First-principles data

r2SCAN+rVV10 run on C10H16N6O6 (P21/c) finished: electron effective mass at 11° from [101] = 12 m_e, electron effective mass at 8° from [10−1] = 15 m_e, electron effective mass along the b axis = 18 m_e